DFT results

Zn2RuLa (P2_1/m, #11)
functional: DFT-r2SCAN
occupation n_5d per La atom: 2.7
occupied La 5d band centre relative to EF: -2.28 eV
occupation n_4f per La atom: 0.3
occupied La 4f band centre relative to EF: -1.35 eV
occupation n_4d per Ru atom: 7.7
occupied Ru 4d band centre relative to EF: -1.75 eV

Os3Pu2Si (R-3m, #166)
functional: DFT-r2SCAN
occupation n_6d per Pu atom: 2.6
occupied Pu 6d band centre relative to EF: -3.22 eV
occupation n_5f per Pu atom: 5.2
occupied Pu 5f band centre relative to EF: -1.46 eV
occupation n_5d per Os atom: 6.9
occupied Os 5d band centre relative to EF: -2.85 eV

SnCaS2F (P4/nmm, #129)
functional: r2SCAN+rVV10
occupation n_2p per F atom: 5.8
occupied F 2p band centre relative to EF: -5.31 eV

C11H16N2O4S (P21)
functional: r2SCAN+rVV10
occupation n_2p per N atom: 3.9
occupied N 2p band center relative to the valence band maximum: -6.61 eV
occupation n_3p per S atom: 4.0
occupied S 3p band center relative to the valence band maximum: -2.23 eV